{"formula": "SnIr2Y5", "sg": "I4/mcm, no. 140", "xc": "DFT (r2SCAN)", "distance to the convex hull [meV atom⁻¹]": 27, "energy of cohesion [eV/atom]": 5.58, "DOS at EF [per eV per atom]": 0.91, "unenhanced Sommerfeld coefficient γ [mJ/(mol K²)]": 17.20, "D_calc [g cm⁻³]": 7.70, "ΔHf (incl. SOC) [eV/atom]": -0.813}
{"formula": "PdCo2Ti3", "sg": "P4/mmm, no. 123", "xc": "DFT (r2SCAN)", "distance to the convex hull [meV atom⁻¹]": 32, "energy of cohesion [eV/atom]": 5.03, "DOS at EF [per eV per atom]": 0.71, "unenhanced Sommerfeld coefficient γ [mJ/(mol K²)]": 10.14, "D_calc [g cm⁻³]": 7.24}
{"formula": "IrRu", "sg": "P-6m2, no. 187", "xc": "DFT (r2SCAN)", "distance to the convex hull [meV atom⁻¹]": 21, "energy of cohesion [eV/atom]": 6.74, "DOS at EF [per eV per atom]": 0.88, "unenhanced Sommerfeld coefficient γ [mJ/(mol K²)]": 4.14, "D_calc [g cm⁻³]": 17.58, "ΔHf (incl. SOC) [eV/atom]": -0.037}
{"formula": "Nb2GeSiSb2", "sg": "P-4m2, no. 115", "xc": "DFT (r2SCAN)", "distance to the convex hull [meV atom⁻¹]": 6, "energy of cohesion [eV/atom]": 4.83, "DOS at EF [per eV per atom]": 0.17, "unenhanced Sommerfeld coefficient γ [mJ/(mol K²)]": 2.46, "D_calc [g cm⁻³]": 7.85, "ΔHf (incl. SOC) [eV/atom]": -0.410}
{"formula": "Ga7CuBa2", "sg": "P-4m2, no. 115", "xc": "DFT (r2SCAN)", "distance to the convex hull [meV atom⁻¹]": 28, "energy of cohesion [eV/atom]": 3.23, "DOS at EF [per eV per atom]": 0.27, "unenhanced Sommerfeld coefficient γ [mJ/(mol K²)]": 6.5, "D_calc [g cm⁻³]": 6.29}
{"formula": "Sn2AgSbTe4", "sg": "P2/m, no. 10", "xc": "r2SCAN+rVV10", "distance to the convex hull [meV atom⁻¹]": 31, "energy of cohesion [eV/atom]": 3.04, "DOS at EF [per eV per atom]": 0.17, "unenhanced Sommerfeld coefficient γ [mJ/(mol K²)]": 3.28, "D_calc [g cm⁻³]": 6.88, "ΔHf (incl. SOC) [eV/atom]": -0.162}
{"formula": "Sc3Ni8Ge", "sg": "R3m", "xc": "DFT (r2SCAN)", "distance to the convex hull [meV atom⁻¹]": 69, "energy of cohesion [eV/atom]": 4.85, "DOS at EF [per eV per atom]": 0.75, "unenhanced Sommerfeld coefficient γ [mJ/(mol K²)]": 21.2, "D_calc [g cm⁻³]": 7.17}
{"formula": "FeLa3Ge2", "sg": "Pnma, no. 62", "xc": "DFT (r2SCAN)", "distance to the convex hull [meV atom⁻¹]": 122, "energy of cohesion [eV/atom]": 4.67, "DOS at EF [per eV per atom]": 0.56, "unenhanced Sommerfeld coefficient γ [mJ/(mol K²)]": 7.98, "D_calc [g cm⁻³]": 6.34}